Formula & Space group & Method & Result \\
\hline
Sc6BiP2S3 & C2/m & r²SCAN & E_hull 75 meV/atom; cohesive energy 5.24 eV per atom; total density of states (TDOS) at EF 0.38 per eV per atom; γ_bare 10.8 mJ/(mol K²); crystal density 4.49 g/cc; formation energy per atom including spin-orbit coupling -1.733 eV per atom \\
Sr4AgSn8 & Pmm2 & r²SCAN & E_hull 116 meV/atom; cohesive energy 3.22 eV per atom; total density of states (TDOS) at EF 0.52 per eV per atom; γ_bare 16.0 mJ/(mol K²); crystal density 5.72 g/cc; formation energy per atom including spin-orbit coupling -0.448 eV per atom \\
YPt2Sn & Cmcm & r²SCAN & E_hull 48 meV/atom; cohesive energy 5.72 eV per atom; total density of states (TDOS) at EF 0.31 per eV per atom; γ_bare 2.96 mJ/(mol K²); crystal density 12.3 g/cc; formation energy per atom including spin-orbit coupling -1.000 eV per atom \\
SrCuPu2N4 & Cmcm & r²SCAN & E_hull 3 meV/atom; cohesive energy 4.99 eV per atom; total density of states (TDOS) at EF 0.47 per eV per atom; γ_bare 8.80 mJ/(mol K²); crystal density 9.92 g/cc; formation energy per atom including spin-orbit coupling -1.124 eV per atom \\
ScZn2Al & Ama2 & r²SCAN & E_hull 49 meV/atom; cohesive energy 3.00 eV per atom; total density of states (TDOS) at EF 0.40 per eV per atom; γ_bare 3.76 mJ/(mol K²); crystal density 5.14 g/cc \\
Sr2InBiN & P4/mmm & r2SCAN+rVV10 & E_hull 91 meV/atom; cohesive energy 3.53 eV per atom; total density of states (TDOS) at EF 0.15 per eV per atom; γ_bare 1.70 mJ/(mol K²); crystal density 6.59 g/cc; formation energy per atom including spin-orbit coupling -0.750 eV per atom \\
Rb4Pu3SnTe8 & R-3m & r2SCAN+rVV10 & E_hull 21 meV/atom; cohesive energy 3.62 eV per atom; total density of states (TDOS) at EF 0.73 per eV per atom; γ_bare 27.4 mJ/(mol K²); crystal density 6.00 g/cc; formation energy per atom including spin-orbit coupling -1.236 eV per atom \\
BaAg3Al5 & Cmcm & r²SCAN & E_hull 14 meV/atom; cohesive energy 3.37 eV per atom; total density of states (TDOS) at EF 0.32 per eV per atom; γ_bare 6.75 mJ/(mol K²); crystal density 5.26 g/cc \\